{"compound": "PuBa2Rb3O6", "space_group": "C2/m", "method": "r2SCAN+U", "average partial charge on rubidium by Bader partitioning [e]": 0.81, "average partial charge on barium by Bader partitioning [e]": 1.52, "average partial charge on plutonium by Bader partitioning [e]": 2.52, "average partial charge on oxygen by Bader partitioning [e]": -1.33}